Simulation summary

r2SCAN gives monoclinic AgCuAs2O6 in C2/c a unit cell volume (40 atoms) of 556.4 Å³.

HSE06 gives tetragonal CaIrSn in P4/nmm a unit cell volume (6 atoms) of 138.6 Å³ and a volume per atom of 23.09 Å³.

r2SCAN+rVV10 gives cubic Lu2O3 (lutetium sesquioxide) in Ia-3 a unit cell volume (80 atoms) of 1102 Å³ and a volume per atom of 13.77 Å³.

HISS predicts that tetragonal Pb2CaBiBr2Cl in P4/mmm has a unit cell volume (7 atoms) of 244.5 Å³.

PBEsol predicts that LuMoO4F in P-1 has a unit cell volume (Z = 2) of 219.4 Å³ and a volume per atom of 15.67 Å³.

PBEsol predicts that tetragonal CoPtNi2Ge2 in P4mm has a unit cell volume (Z = 1) of 75.98 Å³.

revPBE predicts that tetragonal ordered Sn0.5Ge0.5O2 in I41/a has a unit cell volume of 268.6 Å³, a number of atoms in the cell of 24 and a volume per atom of 11.19 Å³.

r2SCAN+U gives Pb2CoWO6 in C2/m a unit cell volume (20 atoms) of 255.8 Å³.

r2SCAN predicts that monoclinic Li2CrOCl5 in Cm has a unit cell volume of 402.0 Å³ and a number of formula units Z of 2.

PBEsol predicts that hexagonal Mo5Ge3 in P63/mcm has a unit cell volume (16 atoms) of 239.8 Å³.

LDA gives monoclinic NbWV2S5Te3 in Pm (remark: doubtful) a unit cell volume (12 atoms) of 235.7 Å³.

PBE predicts that bcc elemental iron in Im-3m has a unit cell volume of 22.66 Å³, a number of atoms in the cell of 2 and a volume per atom of 11.33 Å³.

PBE gives beta1-PdZn a unit cell volume of 28.91 Å³ and a number of atoms in the cell of 2.

PBEsol gives YMnS3 in Pm-3m a unit cell volume of 92.36 Å³ and a number of atoms in the cell of 5.

r2SCAN gives monoclinic Hf2TiO6 in P21/c a unit cell volume of 411.1 Å³, a number of atoms in the cell of 36 and a volume per atom of 11.42 Å³.

r2SCAN predicts that monoclinic Ni2RhSb in C2/m has a unit cell volume (16 atoms) of 216.3 Å³ and a volume per atom of 13.52 Å³.

r2SCAN+rVV10 predicts that monoclinic SrSnSe2 in P21/m has a unit cell volume (8 atoms) of 233.6 Å³ and a volume per atom of 29.20 Å³.

optB88-vdW predicts that monoclinic Cd2SbAsBr2 in Pm has a unit cell volume of 183.7 Å³ and a number of atoms in the cell of 6.

PBE gives zinc blende carborundum a unit cell volume of 84.53 Å³ and a number of atoms in the cell of 8.

r2SCAN gives FeAsTe in P21/c a unit cell volume (12 atoms) of 214.7 Å³.

r2SCAN gives palmierite-type Ba3Nb2O8 in R-3m a unit cell volume (hexagonal axes) of 679.8 Å³, a number of formula units Z of 3 and a volume per atom of 17.43 Å³.

r2SCAN+rVV10 predicts that triclinic C6H10N4O8S2Zn in P-1 has a unit cell volume (Z = 1) of 300.1 Å³.

PBEsol predicts that TaC in P63/mmc has a unit cell volume (4 atoms) of 51.48 Å³.

PET-OMAD-S (machine-learned potential) gives Be4Si3CN8 in C2 a unit cell volume of 258.7 Å³ and a number of atoms in the cell of 32.